orthorhombic K2Cu(CO3)2 (Fdd2, No. 43); r²SCAN+U; cell volume (88 atoms): 1233 Å³; volume per atom: 14.01 Å³
Ag3AuTeSe (R3); HSE06; cell volume (hexagonal axes): 437.7 Å³; number of atoms in the cell: 18
cubic Ir2CuPt (Fm-3m, No. 225); LDA; cell volume (Z = 4): 217.0 Å³; volume per atom: 13.56 Å³
trigonal Zr3VP4 (P3m1, No. 156); HSE06; cell volume (8 atoms): 136.7 Å³
MnSn2 (I4/mcm); PBEsol; cell volume: 224.5 Å³; number of atoms in the cell: 12
monoclinic K2CaCu2Br6 (C2/m, No. 12); r²SCAN+rVV10; cell volume: 667.9 Å³; number of atoms in the cell: 22
orthorhombic AlSb3O6 (Cmc21, No. 36); HSE06; cell volume: 660.0 Å³; number of atoms in the cell: 40
CdZnSi2As4 (I-4); r²SCAN+rVV10; cell volume (16 atoms): 359.0 Å³
In3BiTe (P21/m); r²SCAN+rVV10; cell volume: 318.5 Å³; number of atoms in the cell: 10; volume per atom: 31.85 Å³
Y4P4Te3Se (Cm); r2SCAN; cell volume: 577.6 Å³; number of atoms in the cell: 24
AlPO4 (P21); MACE-MPA-0 (machine-learned potential); cell volume (12 atoms): 196.3 Å³; volume per atom: 16.36 Å³
hexagonal NbWMo2Co12 (P-6m2, No. 187); PBEsol; cell volume (16 atoms): 178.8 Å³
hexagonal Ba3Ca2Bi3 (P63/mcm, No. 193); r²SCAN+rVV10; cell volume (16 atoms): 622.1 Å³
hexagonal LiSnN (P63mc, No. 186); PBEsol; cell volume: 89.32 Å³; number of formula units Z: 2; volume per atom: 14.89 Å³
monoclinic ordered CdS0.25Se0.25Te0.5 (Pm, No. 6); rev-vdW-DF2; cell volume (8 atoms): 200.7 Å³
cubic Cu7Cd (Fm-3m, No. 225); r2SCAN; cell volume (32 atoms): 402.5 Å³; volume per atom: 12.58 Å³
LaPtAlSi2 (I4mm); PBEsol; cell volume (10 atoms): 186.8 Å³
orthorhombic Cu6Cl5I (Cmmm, No. 65); PET-OMat-S (machine-learned potential); cell volume: 434.8 Å³; number of formula units Z: 2
cubic Be3ZnSe4 (P-43m, No. 215); GFN1-xTB (tight binding); cell volume (8 atoms): 149.6 Å³; volume per atom: 18.70 Å³
AuCoO2 (P63/mmc); HSE06; cell volume (8 atoms): 87.30 Å³
cubic CoFe (Pm-3m, No. 221); PBEsol; cell volume: 21.89 Å³; number of atoms in the cell: 2
K2Au3Sb2 (P3m1); r²SCAN+rVV10; cell volume: 464.9 Å³; number of atoms in the cell: 14; volume per atom: 33.21 Å³
cubic ordered Al0.25In0.75Sb (P-43m, No. 215); PBEsol; cell volume (8 atoms): 265.4 Å³
RbNi4O6 (R-3m); r²SCAN+rVV10; cell volume (hexagonal axes, 33 atoms): 465.3 Å³; volume per atom: 14.10 Å³
orthorhombic CeCoC2 (Amm2, No. 38); r2SCAN; cell volume: 102.0 Å³; number of atoms in the cell: 8; volume per atom: 12.75 Å³
orthorhombic ZnAuGe2 (Pmn21, No. 31); PBE; cell volume: 152.0 Å³; number of atoms in the cell: 8
orthorhombic Mo2W2Pd7Pt (Pmm2, No. 25); EAM (force field); cell volume (Z = 1): 191.3 Å³
VNbO4 (P-421m); PET-OMat-S (machine-learned potential); cell volume: 139.5 Å³; number of atoms in the cell: 12; volume per atom: 11.63 Å³
orthorhombic MgLaScPt2 (F222, No. 22); r2SCAN; cell volume (Z = 4): 438.7 Å³; volume per atom: 21.94 Å³
cubic CuTa (Pm-3m, No. 221); RPBE; cell volume: 30.90 Å³; number of atoms in the cell: 2; volume per atom: 15.45 Å³
rhombohedral Be3CdS3Se (R3m, No. 160); r2SCAN; cell volume (hexagonal axes, 24 atoms): 419.5 Å³
antifluorite lithium telluride; PBEsol+D3(BJ); cell volume (Z = 4): 254.8 Å³